First-principles data

AgCo4GaSe8 (space group F-43m)
functional: r2SCAN
modulus of rigidity (G): 41 GPa
Young's modulus of elasticity: 108 GPa

Mn3Rh4Zn (space group Pmmm, #47)
functional: r2SCAN
modulus of rigidity (G): 83.8 GPa
Young's modulus of elasticity: 218 GPa
Poisson coefficient: 0.30
theoretical density: 9.70 g/cc
bulk modulus: 182 GPa
universal anisotropic index: 0.42

ScNi6Ge4 (space group P-6m2, #187)
functional: r2SCAN
modulus of rigidity (G): 57 GPa
Young's modulus of elasticity: 154 GPa

MnCN2 (manganese(II) carbodiimide) (space group R-3m, #166)
functional: r2SCAN
modulus of rigidity (G): 32.3 GPa
Young's modulus of elasticity: 87.7 GPa
Poisson coefficient: 0.36
theoretical density: 3.46 g/cc
bulk modulus: 93.2 GPa
universal anisotropic index: 4.2

SrRhAs2 (space group Cmcm, #63)
functional: r2SCAN
modulus of rigidity (G): 29.0 GPa
Young's modulus of elasticity: 78.0 GPa
Poisson coefficient: 0.35
theoretical density: 6.63 g/cc
bulk modulus: 84.2 GPa
universal anisotropic index: 0.59

AgCuVO4 (space group Pnma, #62)
functional: r2SCAN
modulus of rigidity (G): 33.0 GPa
Young's modulus of elasticity: 88.8 GPa
Poisson coefficient: 0.35
theoretical density: 5.70 g/cc
bulk modulus: 96.7 GPa
universal anisotropic index: 0.51

ZrTi2Ni (space group Cmcm, #63)
functional: r2SCAN
modulus of rigidity (G): 45.9 GPa
Young's modulus of elasticity: 123 GPa
Poisson coefficient: 0.34
theoretical density: 6.02 g/cc
bulk modulus: 125 GPa
universal anisotropic index: 1.3

Ba4In2O (space group I41/amd, #141)
functional: r2SCAN
modulus of rigidity (G): 17.7 GPa
Young's modulus of elasticity: 44.8 GPa
Poisson coefficient: 0.27
theoretical density: 5.64 g/cc
bulk modulus: 32.2 GPa
universal anisotropic index: 0.14

Y2BiO2 (space group I4/mmm, #139)
functional: r2SCAN
modulus of rigidity (G): 36.0 GPa
Young's modulus of elasticity: 93.2 GPa
Poisson coefficient: 0.30
theoretical density: 6.89 g/cc
bulk modulus: 74.5 GPa
universal anisotropic index: 1.0

La5Au2Bi (space group I4/mcm, #140)
functional: r2SCAN
modulus of rigidity (G): 16.1 GPa
Young's modulus of elasticity: 43.5 GPa
Poisson coefficient: 0.35
theoretical density: 8.52 g/cc
bulk modulus: 49.6 GPa
universal anisotropic index: 0.61

FeV5O12 (space group P1, #1)
functional: r2SCAN+U
modulus of rigidity (G): 33.2 GPa
Young's modulus of elasticity: 85.6 GPa
Poisson coefficient: 0.29
theoretical density: 3.43 g/cc
bulk modulus: 67.8 GPa
universal anisotropic index: 0.45

C12H16N4Na (space group C2/c, #15)
functional: r2SCAN+rVV10
modulus of rigidity (G): 4.5 GPa
Young's modulus of elasticity: 11.8 GPa
Poisson coefficient: 0.33
theoretical density: 1.31 g/cc
bulk modulus: 10.8 GPa
universal anisotropic index: 4.4